Simulation summary

| formula | symmetry | functional | long-wavelength refractive index | ε$_∞$ | index of refraction n for 589 nm light | optical birefringence (λ → ∞) | birefringence at a wavelength of 589 nm | Abbe's number |
|---|---|---|---|---|---|---|---|---|
| NdGeBO$_5$ | P2$_1$/c, #14 | r2SCAN shifted to the HSE06 gap | 1.79 | 3.20 | 1.81 | 0.020 | 0.021 | 60 |
| Ba2TmPaS6 | P21/c | r2SCAN+rVV10 shifted to the HSE06 gap | 2.38 | 5.64 | 2.53 | 0.009 | 0.012 | 11 |
| ordered Sn$_{0.5}$Si$_{0.5}$F$_3$ | C2/c, #15 | r2SCAN shifted to the HSE06 gap | 1.60 | 2.57 | 1.62 | 0.021 | 0.024 | 42 |
| Mo$_2$Sb$_2$O$_{11}$ | R$\bar{3}$m, #166 | r2SCAN+rVV10 shifted to the HSE06 gap | 1.94 | 3.77 | 1.99 | 0.038 | 0.034 | 24 |